Simulation summary

Q: What does r²SCAN give for La3AgSnS7 (P63) (remark: signs depend on the cell's orientation)?
A: The d31 (SHG) is 6.27 pm/V and the d33 (SHG) is -3.79 pm/V.

Q: What does r²SCAN give for Cu2ZnSiSe2S2 (Fmm2) (remark: signs depend on the cell's orientation)?
A: The d32 (SHG) is 15.8 pm/V, the d33 (SHG) is 12.6 pm/V and the d31 (SHG) is -4.80 pm/V.

Task: estimate the r²SCAN result for AgZn2GaSe4 (I-42m) (remark: signs depend on the cell's orientation).
Answer: d14 (SHG) -34.6 pm/V

Task: estimate the r²SCAN result for Cs2Ba2(CO3)3 (I2_13) (remark: signs depend on the cell's orientation).
Answer: d14 (SHG) -0.25 pm/V

Task: estimate the r²SCAN result for Sn3PS4F3 (R3) (remark: signs depend on the cell's orientation).
Answer: d31 (SHG) 10.8 pm/V, d33 (SHG) -8.38 pm/V, d11 (SHG) -0.85 pm/V and d22 (SHG) -0.53 pm/V

Task: estimate the r²SCAN result for MgCdO2 (R3m) (remark: signs depend on the cell's orientation).
Answer: d22 (SHG) -15.3 pm/V, d31 (SHG) -13.7 pm/V and d33 (SHG) -11.0 pm/V

Q: What does r²SCAN give for Sr8PtSi2O14 (C2) (remark: signs depend on the cell's orientation)?
A: The d22 (SHG) is -1.55 pm/V, the d16 (SHG) is 0.64 pm/V, the d23 (SHG) is 0.32 pm/V and the d14 (SHG) is -0.04 pm/V.

Task: estimate the r²SCAN result for Mg2Sn3O8 (P6_3mc) (remark: signs depend on the cell's orientation).
Answer: d33 (SHG) -1.56 pm/V and d31 (SHG) 0.00 pm/V